Simulation summary

r2SCAN+SOC run on Cu2Pt3Ni [P4/mmm, No. 123] finished: MCA constant = -4.18 MJ/m³, magnetic anisotropy energy (MAE) = -2.1 meV per magnetic atom